Within r2SCAN meta-GGA, ordered Sr0.5Ca0.5Au [Amm2] is found to have a mean Bader charge (Sr) of 1.36 e, a mean Bader charge (Ca) of 1.40 e and a mean Bader charge (Au) of -1.38 e.
YSc3Se6 [P21/m] was studied in r2SCAN meta-GGA, where its mean Bader charge (Y) equals 1.96 e, its mean Bader charge (Sc) equals 1.81 e and its mean Bader charge (Se) equals -1.23 e.
CaPd3Sn2 [P6/mmm] was studied in r2SCAN meta-GGA, where its mean Bader charge (Ca) equals 1.48 e, its mean Bader charge (Pd) equals -0.68 e and its mean Bader charge (Sn) equals 0.28 e.
Y2Te3 [C2/c] was studied in r2SCAN+rVV10, where its mean Bader charge (Y) equals 1.86 e and its mean Bader charge (Te) equals -1.24 e.
Within r2SCAN meta-GGA, GdNa9Ge4S12 [C2] is found to have a mean Bader charge (Na) of 0.87 e, a mean Bader charge (Gd) of 1.96 e, a mean Bader charge (Ge) of 1.07 e and a mean Bader charge (S) of -1.17 e.
Within r2SCAN meta-GGA, Au2MgF12 [C2/c] is found to have a mean Bader charge (Mg) of 1.81 e, a mean Bader charge (Au) of 2.23 e and a mean Bader charge (F) of -0.52 e.
Cu7Mn [Fm-3m] was studied in r2SCAN meta-GGA, where its mean Bader charge (Mn) equals 0.66 e and its mean Bader charge (Cu) equals -0.09 e.
LiBH3 [C2/m] was studied in r2SCAN meta-GGA, where its mean Bader charge (Li) equals 0.91 e, its mean Bader charge (B) equals 1.18 e and its mean Bader charge (H) equals -0.69 e.
Within r2SCAN+rVV10, Sc2CeRb3S6 [C2/m] is found to have a mean Bader charge (Rb) of 0.79 e, a mean Bader charge (Ce) of 1.87 e, a mean Bader charge (Sc) of 1.90 e and a mean Bader charge (S) of -1.34 e.
ZnTiHfC [R3m] was studied in r2SCAN meta-GGA, where its mean Bader charge (Hf) equals 1.54 e, its mean Bader charge (Ti) equals 1.52 e, its mean Bader charge (Zn) equals -0.93 e and its mean Bader charge (C) equals -2.13 e.
Co5Si2B [I4/mcm] was studied in r2SCAN meta-GGA, where its mean Bader charge (Co) equals -0.09 e, its mean Bader charge (Si) equals 0.36 e and its mean Bader charge (B) equals -0.29 e.
Sr2K3SbO6 [C2/m] was studied in r2SCAN meta-GGA, where its mean Bader charge (K) equals 0.81 e, its mean Bader charge (Sr) equals 1.57 e, its mean Bader charge (Sb) equals 2.91 e and its mean Bader charge (O) equals -1.42 e.
Cu2Al [Cmcm] was studied in r2SCAN meta-GGA, where its mean Bader charge (Cu) equals -0.77 e and its mean Bader charge (Al) equals 1.55 e.
AlMn3C2 [P6_3/mmc] was studied in r2SCAN meta-GGA, where its mean Bader charge (Mn) equals 0.78 e, its mean Bader charge (Al) equals 0.35 e and its mean Bader charge (C) equals -1.34 e.
NiMn2Si [F-43m] was studied in r2SCAN meta-GGA, where its mean Bader charge (Mn) equals 0.41 e, its mean Bader charge (Ni) equals -0.44 e and its mean Bader charge (Si) equals -0.38 e.
Within r2SCAN meta-GGA, BiAu14Ca3 [P3m1] is found to have a mean Bader charge (Ca) of 1.49 e, a mean Bader charge (Au) of -0.33 e and a mean Bader charge (Bi) of 0.11 e.
Pd12Mn3Cr [P4/mmm] was studied in r2SCAN meta-GGA, where its mean Bader charge (Cr) equals 1.03 e, its mean Bader charge (Mn) equals 0.98 e and its mean Bader charge (Pd) equals -0.33 e.
Within r2SCAN+rVV10, potassium metathiosilicate [C2/m] is found to have a mean Bader charge (K) of 0.83 e, a mean Bader charge (Si) of 2.69 e and a mean Bader charge (S) of -1.45 e.
MgSc8C5 [C2/m] was studied in r2SCAN meta-GGA, where its mean Bader charge (Sc) equals 1.60 e, its mean Bader charge (Mg) equals -1.43 e and its mean Bader charge (C) equals -2.27 e.
In3Au4Sb3 [P3m1] was studied in r2SCAN meta-GGA, where its mean Bader charge (Au) equals -0.74 e, its mean Bader charge (In) equals 0.68 e and its mean Bader charge (Sb) equals 0.31 e.
WTaTe4 [Cm] was studied in r2SCAN+rVV10, where its mean Bader charge (Ta) equals 1.21 e, its mean Bader charge (W) equals 0.54 e and its mean Bader charge (Te) equals -0.44 e.
Within r2SCAN meta-GGA, Au2RuSc3 [P4/mmm] is found to have a mean Bader charge (Sc) of 1.59 e, a mean Bader charge (Ru) of -1.71 e and a mean Bader charge (Au) of -1.53 e.
CdInPSe [R3m] was studied in r2SCAN+rVV10, where its mean Bader charge (Cd) equals 0.74 e, its mean Bader charge (In) equals 1.02 e, its mean Bader charge (P) equals -0.92 e and its mean Bader charge (Se) equals -0.84 e.
Within r2SCAN meta-GGA, Ti5AlSb3 [P63/mcm] is found to have a mean Bader charge (Ti) of 1.01 e, a mean Bader charge (Al) of -0.60 e and a mean Bader charge (Sb) of -1.48 e.